{"formula": "Br2 Fe1 O2 Sc1", "sg": "Pmm2, No. 25", "xc": "r2SCAN+U+rVV10", "volume of the conventional unit cell [Å³]": 114.7, "number of atoms in the cell": 6}